First-principles data

tetragonal HfTiPd₂Cu₂Al₂ in P4̄m2 by DFT (PBEsol) => density of states within about 0.2 eV of the Fermi level 0.459 states/eV per atom, shear modulus (Hill average) 43.87 GPa, Young's modulus (Hill average) 120.6 GPa, elastic constant C11 244.0 GPa, elastic constant C12 87.49 GPa, elastic constant C13 149.8 GPa
cubic cobalt aluminum silicide (Co₃Al₃Si₄) in Im3̄m by DFT (r2SCAN) => phonon energy below which half of the resistivity at 77 K lies 15 meV
orthorhombic C₅H₆ClN₃O in Pnma by r2SCAN+rVV10 => quadrupole coupling size (Cl) 67.9 MHz, highest NQR line (Cl) 34.3 MHz
monoclinic Ga₄Br₃Cl in Cm by HSE06+D3(BJ) => energy of formation -0.76 eV per atom
orthorhombic CoCO₃ (cobalt carbonate) in Cmcm by hybrid DFT (HSE06) => calculated least direct gap 4.71 eV
YPdCuGa2 in I-4m2 by DFT (r2SCAN) => reflectance (450 nm) 32 %, reflectance (550 nm) 59 %, reflectance (633 nm) 75 %, reflectance (650 nm) 78 %
tetragonal erbium iron silicide (ErFeSi) in P4/nmm by DFT (r2SCAN) (remark: 4f moments left out; the magnetic order is undecided) => net moment 0.98 μB per atom
rhombohedral tin silicide (Sn₉Si) in R3m, +2% biaxial strain in the (0001) plane by DFT (PBEsol) => lowest optical phonon at the zone centre (negative if imaginary) 25.93 cm⁻¹
CaI2 in P-3m1 by DFT (LDA) => calculated least direct gap 4.00 eV
rhombohedral calcium yttrium selenide (CaY₄Se₅) in R3̄m by DFT (r2SCAN) => plasma frequency 3.73 eV, rms Fermi velocity 5.82 ×10⁵ m/s, resistivity times mean free path 23.0 ×10⁻¹⁶ Ω m², lowest plasma frequency 1.79 eV, highest plasma frequency 4.39 eV, resistivity times mean free path along best axis 17.0 ×10⁻¹⁶ Ω m²
orthorhombic Zr₆TaRh₅ intermetallic in Immm by DFT (r2SCAN) => field gradient Vzz (Ta) 1.12 ×10²¹ V/m², field gradient's asymmetry (Ta) 0.60, quadrupole coupling size (Ta) 86.1 MHz, highest NQR line (Ta) 17.8 MHz
tetragonal HfZr₄Cu intermetallic in P4/mmm by DFT (r2SCAN) => interband ε2 (3 eV) 13, interband ε2 (5 eV) 8.3